1. SmTe2 in P4/nmm: r²SCAN+rVV10 (remark: metallic, and in good metals electrons carry most of the heat) bulk over shear modulus 2.21, longitudinal sound speed 3.68 km/s, transverse sound speed 1.95 km/s, mean sound speed 2.18 km/s, Debye temperature 210 K, minimum lattice thermal conductivity 0.44 W/(m K)
2. YPd3O6 in Cmmm, no. 65: r2SCAN (remark: metallic, and in good metals electrons carry most of the heat) bulk over shear modulus 2.94, longitudinal sound speed 6.38 km/s, transverse sound speed 3.09 km/s, mean sound speed 3.47 km/s, Debye temperature 451 K, minimum lattice thermal conductivity 1.3 W/(m K)
3. Hf6CoP2 in P-62m: r2SCAN (remark: metallic, and in good metals electrons carry most of the heat) bulk over shear modulus 1.66, longitudinal sound speed 4.72 km/s, transverse sound speed 2.73 km/s, mean sound speed 3.03 km/s, Debye temperature 345 K, minimum lattice thermal conductivity 0.83 W/(m K)
4. Ti5MnSb2 in I4/mcm, no. 140: r2SCAN (remark: metallic, and in good metals electrons carry most of the heat) bulk over shear modulus 1.77, longitudinal sound speed 5.59 km/s, transverse sound speed 3.17 km/s, mean sound speed 3.53 km/s, Debye temperature 403 K, minimum lattice thermal conductivity 0.98 W/(m K)
5. lead carbonate bromide (Pb2(CO3)Br2) in P4/mbm, no. 127: r2SCAN bulk over shear modulus 2.92, longitudinal sound speed 3.03 km/s, transverse sound speed 1.47 km/s, mean sound speed 1.65 km/s, Debye temperature 181 K, minimum lattice thermal conductivity 0.45 W/(m K)
6. SrCrIrP2 in I-4m2, no. 119: r2SCAN (remark: metallic, and in good metals electrons carry most of the heat) bulk over shear modulus 2.05, longitudinal sound speed 4.56 km/s, transverse sound speed 2.48 km/s, mean sound speed 2.77 km/s, Debye temperature 311 K, minimum lattice thermal conductivity 0.76 W/(m K)
7. La3Y2Au3 in Immm, no. 71: r2SCAN (remark: metallic, and in good metals electrons carry most of the heat) bulk over shear modulus 2.75, longitudinal sound speed 3.13 km/s, transverse sound speed 1.55 km/s, mean sound speed 1.74 km/s, Debye temperature 170 K, minimum lattice thermal conductivity 0.37 W/(m K)
8. Li2CoCl4 in P2/m, no. 10: r²SCAN+U bulk over shear modulus 1.59, longitudinal sound speed 4.38 km/s, transverse sound speed 2.56 km/s, mean sound speed 2.84 km/s, Debye temperature 317 K, minimum lattice thermal conductivity 0.74 W/(m K)
9. La2FeN2 in I4/mmm, no. 139: r2SCAN (remark: metallic, and in good metals electrons carry most of the heat) bulk over shear modulus 1.81, longitudinal sound speed 5.37 km/s, transverse sound speed 3.03 km/s, mean sound speed 3.37 km/s, Debye temperature 386 K, minimum lattice thermal conductivity 0.94 W/(m K)
10. InSn2Bi in P4/mmm, no. 123: r²SCAN+rVV10 (remark: metallic, and in good metals electrons carry most of the heat) bulk over shear modulus 7.69, longitudinal sound speed 2.69 km/s, transverse sound speed 0.90 km/s, mean sound speed 1.02 km/s, Debye temperature 100 K, minimum lattice thermal conductivity 0.27 W/(m K)
11. SmRh2B2C in I4/mmm, no. 139: r2SCAN (remark: metallic, and in good metals electrons carry most of the heat) bulk over shear modulus 3.44, longitudinal sound speed 5.81 km/s, transverse sound speed 2.66 km/s, mean sound speed 3.00 km/s, Debye temperature 385 K, minimum lattice thermal conductivity 1.2 W/(m K)
12. ScTi3Rh4 in P4/mmm: r2SCAN (remark: metallic, and in good metals electrons carry most of the heat) bulk over shear modulus 3.75, longitudinal sound speed 5.51 km/s, transverse sound speed 2.44 km/s, mean sound speed 2.76 km/s, Debye temperature 331 K, minimum lattice thermal conductivity 0.94 W/(m K)